Zr₆C₃O₂ (C2/m, monoclinic)
functional: r2SCAN
d_NN(Zr–C): 2.24 angstrom
d_NN(Zr–O): 2.35 angstrom

La₄B₂CI₅ (C2/m, monoclinic)
functional: r2SCAN+rVV10
minimum C–C interatomic distance: 1.39 angstrom
minimum B–B interatomic distance: 1.58 angstrom
d_NN(La–C): 2.31 angstrom
d_NN(La–B): 2.66 angstrom
d_NN(La–I): 3.23 angstrom

PdIrO₄ (P2/m, monoclinic)
functional: r2SCAN
d_NN(Ir–O): 1.92 angstrom
d_NN(Pd–O): 2.00 angstrom

MnAuZn₃ (Cmcm, orthorhombic)
functional: r2SCAN
minimum Zn–Zn interatomic distance: 2.64 angstrom
d_NN(Au–Zn): 2.72 angstrom
d_NN(Mn–Zn): 2.72 angstrom

Ba₂Cu₂VF₁₂ (P-1, triclinic)
functional: r2SCAN+U
d_NN(V–F): 1.80 angstrom
d_NN(Cu–F): 1.86 angstrom
d_NN(Ba–F): 2.71 angstrom

NaAlAs2O7 (P21/c)
functional: r2SCAN
d_NN(As–O): 1.65 angstrom
d_NN(Al–O): 1.88 angstrom
d_NN(Na–O): 2.27 angstrom

C₃₄H₂₀N₂O₈ (P-1, triclinic)
functional: r2SCAN+rVV10
d_NN(H–O): 1.02 angstrom
d_NN(C–H): 1.08 angstrom
d_NN(C–O): 1.21 angstrom
minimum C–C interatomic distance: 1.37 angstrom
d_NN(C–N): 1.39 angstrom

CaAuF₅ (P-1, triclinic)
functional: r2SCAN
d_NN(Au–F): 1.92 angstrom
d_NN(Ca–F): 2.14 angstrom